Compound; Symmetry; Functional; Remark; Result
monoclinic Al2Ba3S6; C2/c; r2SCAN+rVV10; -; "bandgap pressure coefficient α_P -66.1 meV/GPa; calculated band-gap deformation potential dE_g/d ln V 2.56 eV; calculated derivative of the smallest direct gap with respect to ln V 2.54 eV; bulk modulus 38.8 GPa"
YGaF6; Fm-3m; DFT-r2SCAN; -; "bandgap pressure coefficient α_P 62.0 meV/GPa; calculated band-gap deformation potential dE_g/d ln V -6.05 eV; calculated derivative of the smallest direct gap with respect to ln V -6.05 eV; bulk modulus 97.6 GPa"
KAsO2; Pbcm; DFT-r2SCAN; -; "bandgap pressure coefficient α_P -117 meV/GPa; calculated band-gap deformation potential dE_g/d ln V 2.50 eV; bulk modulus 21.5 GPa"
rhombohedral potassium lutetium sulfide (KLuS2); R-3m; DFT-r2SCAN; -; "bandgap pressure coefficient α_P -54.3 meV/GPa; calculated band-gap deformation potential dE_g/d ln V 2.70 eV; calculated derivative of the smallest direct gap with respect to ln V 2.51 eV; bulk modulus 49.7 GPa"
perovskite VTmO3; -; r2SCAN+U; "4f levels left out; 4f moments left out"; "bandgap pressure coefficient α_P -2.2 meV/GPa; calculated band-gap deformation potential dE_g/d ln V 0.46 eV; calculated derivative of the smallest direct gap with respect to ln V 0.40 eV; volume scaling exponent of the magnetic moment 0.29; bulk modulus 206 GPa"
Ba2Mn2PO3F7; P21/c; r2SCAN+U; -; "bandgap pressure coefficient α_P 22.1 meV/GPa; calculated band-gap deformation potential dE_g/d ln V -1.23 eV; calculated derivative of the smallest direct gap with respect to ln V -1.28 eV; volume scaling exponent of the magnetic moment 0.02; bulk modulus 55.8 GPa"
K4Fe3F12; C2/m; r2SCAN+U; -; "bandgap pressure coefficient α_P -14.7 meV/GPa; calculated band-gap deformation potential dE_g/d ln V 0.70 eV; calculated derivative of the smallest direct gap with respect to ln V 0.30 eV; volume scaling exponent of the magnetic moment 0.03; bulk modulus 47.4 GPa"
Ba2SrFe2O6; I4/mmm; r2SCAN+U; -; "bandgap pressure coefficient α_P -3.6 meV/GPa; calculated band-gap deformation potential dE_g/d ln V 0.39 eV; calculated derivative of the smallest direct gap with respect to ln V -1.66 eV; volume scaling exponent of the magnetic moment 0.12; bulk modulus 108 GPa"
triclinic AuCuAg2F6; P-1; DFT-r2SCAN; -; "bandgap pressure coefficient α_P -38.0 meV/GPa; calculated band-gap deformation potential dE_g/d ln V 1.94 eV; calculated derivative of the smallest direct gap with respect to ln V 1.53 eV; volume scaling exponent of the magnetic moment 0.03; bulk modulus 51.0 GPa"
Fe2Mn3Ge3O12 garnet; -; r2SCAN+U; -; "bandgap pressure coefficient α_P -7.8 meV/GPa; calculated band-gap deformation potential dE_g/d ln V 1.13 eV; calculated derivative of the smallest direct gap with respect to ln V 0.76 eV; volume scaling exponent of the magnetic moment 0.12; bulk modulus 146 GPa"
triclinic C15H16AgN3O3S; P-1; r2SCAN+rVV10; -; "bandgap pressure coefficient α_P -169 meV/GPa; calculated band-gap deformation potential dE_g/d ln V 2.23 eV; calculated derivative of the smallest direct gap with respect to ln V 2.20 eV; bulk modulus 13.2 GPa"
double perovskite RhZnLa2O6; -; DFT-r2SCAN; -; "bandgap pressure coefficient α_P -6.9 meV/GPa; calculated band-gap deformation potential dE_g/d ln V 1.12 eV; calculated derivative of the smallest direct gap with respect to ln V 0.57 eV; volume scaling exponent of the magnetic moment 0.13; bulk modulus 163 GPa"